Computed values

Formula, Symmetry, Functional, Result
NaTb(SO4)2·H2O, P3_121, r2SCAN shifted to the HSE06 gap, ordinary refractive index at 589 nm 1.61; refractive index n_c at 589 nm 1.65
Ca3Bi2 (tricalcium dibismuthide), P-3m1, r2SCAN+rVV10 shifted to the HSE06 gap, ordinary refractive index at 589 nm 4.54; refractive index n_c at 589 nm 4.70
TaSrF7, P2_1/m, r2SCAN shifted to the HSE06 gap, n_b(589 nm) 1.56; RI at 589 nm (vibration direction 8° from a) 1.56; refractive index at 589 nm nearly normal to the ab plane 1.57
Ti5Cr5La9CaO30, P1, r2SCAN+U shifted to the HSE06 gap, RI at 589 nm (21° from the c axis) 1.88; RI at 589 nm (vibration direction 31° from a) 2.06; refractive index n at 26° from [010] (λ = 589 nm) 2.70
ScSeO4, Pc, r2SCAN shifted to the HSE06 gap, RI at 589 nm (vibration direction 50° from a) 1.86; n_b(589 nm) 1.87; RI at 589 nm (21° from the c axis) 1.90
Tm2NdNa3Se6, C2/m, r2SCAN+rVV10 shifted to the HSE06 gap, refractive index at 589 nm normal to the ab plane 2.40; n_b(589 nm) 2.58; refractive index along the a axis at 589 nm 2.58
C11H12ClNO4S, P-1, r2SCAN+rVV10 shifted to the HSE06 gap, refractive index n at 24° from [010] (λ = 589 nm) 1.57; RI at 589 nm (vibration direction 37° from a) 1.91; RI at 589 nm (43° from the c axis) 2.11
PtNa2Se2, Cmc2_1, r2SCAN shifted to the HSE06 gap, refractive index along the a axis at 589 nm 3.29; n_b(589 nm) 2.50; refractive index n_c at 589 nm 2.75
KUO2(SO4)(OH)·H2O, P21/c, r2SCAN shifted to the HSE06 gap, RI at 589 nm (30° from the c axis) 1.64; n_b(589 nm) 1.70; RI at 589 nm (vibration direction 12° from a) 1.76
C16H7CuN9, P-1, r2SCAN+rVV10 shifted to the HSE06 gap, RI at 589 nm (vibration direction 34° from a) 1.62; RI at 589 nm (54° from the c axis) 1.95; refractive index n at 14° from [010] (λ = 589 nm) 2.02
SrSiN2, Cmce, r2SCAN shifted to the HSE06 gap, refractive index along the a axis at 589 nm 2.11; n_b(589 nm) 2.12; refractive index n_c at 589 nm 2.12
Np3LiCs4O12, Immm, r2SCAN shifted to the HSE06 gap, refractive index along the a axis at 589 nm 2.04; n_b(589 nm) 2.02; refractive index n_c at 589 nm 2.01